Calculated properties

We ran r2SCAN+rVV10 on BeGaAlSbAsTe in P3m1, no. 156 and found that its net moment is 0.00 μB per atom.

When La₂ScVS₆ in P2₁/c, no. 14 is calculated with DFT-r2SCAN, the net moment is 0.20 μB per atom.

We ran DFT-r2SCAN on Ti2MnNiRh2Al2 in P-4m2 and found that its net moment is 0.03 μB per atom.

When LiBaPuO₅ in C2/c, no. 15 is calculated with DFT-r2SCAN, the net moment is 0.00 μB per atom.

We ran DFT-r2SCAN on CaPb₂MgO₆ in R3̄, no. 148 and found that its net moment is 0.00 μB per atom.

We ran DFT-r2SCAN on Ba₂Cr₅S₁₀ in P1̄, no. 2 and found that its net moment is 0.00 μB per atom.

When ordered Al₂GeTe₀.₉₃₇₅Se₀.₀₆₂₅ in P4̄, no. 81 is calculated with HSEsol, the net moment is 0.00 μB per atom.

We ran r2SCAN+U on Ba3Mn2HfO9 in P63/mmc and found that its net moment is 0.00 μB per atom.

We ran optB88-vdW on Ni₂AuAg₃ in P4/mmm, no. 123 and found that its net moment is 0.08 μB per atom.

When orthorhombic strontium cerate is calculated with r2SCAN+rVV10, the net moment is 0.00 μB per atom.

When Li₂NpCl₆ in P4₂/mnm, no. 136 is calculated with r2SCAN+U, the net moment is 0.00 μB per atom.

We ran r2SCAN+U on LiRaVF6 in C2 and found that its net moment is 0.22 μB per atom.

When CoPdIn₂ in P4/mmm, no. 123 is calculated with DFT-r2SCAN, the net moment is 0.32 μB per atom.

When Rb3AuSn4 in Pmmn is calculated with DFT-r2SCAN, the net moment is 0.00 μB per atom.

When B2 CoFe in Pm-3m (+4.5% biaxial strain in the (110) plane, other dimensions held) is calculated with HSEsol, the net moment is 2.50 μB per atom. When unstrained CoFe (ordered CsCl type, Pm-3m) is measured, the saturation moment per atom is 2.5 μB (298 K, atomically ordered, approximate value).

When Zr₃Co₂Pd in P4/mmm, no. 123 is calculated with DFT-r2SCAN, the net moment is 0.00 μB per atom.